Calculated properties

NbPt3 [I4/mmm] | PBEsol+DMFT | electronic specific heat coefficient C$_{el}$/T: 5.332 mJ/(mol K²)
(001)-oriented TiWSi surface [Pnma, No. 62], film thickness 8.0 Å | PBEsol+DMFT | electronic specific heat coefficient C$_{el}$/T: 4.569 mJ/(mol K²)
LiLaRhSi$_2$ [F222, No. 22] | PBEsol+DMFT | electronic specific heat coefficient C$_{el}$/T: 7.965 mJ/(mol K²)
IrPt$_3$Ni$_3$ [R-3, No. 148] | PBEsol+DMFT | electronic specific heat coefficient C$_{el}$/T: 39.851 mJ/(mol K²)